Calculations on CmTa2O7 (C2/m) with r2SCAN yield a total moment μ_tot of 6 μB per formula unit, a μ0M of 0.57 T and a spin polarization P at the Fermi energy of 100 %. Calculations on orthorhombic PbCuCmSe3 (Cmcm) with r2SCAN+rVV10 yield a total moment μ_tot of 0.00 μB per formula unit.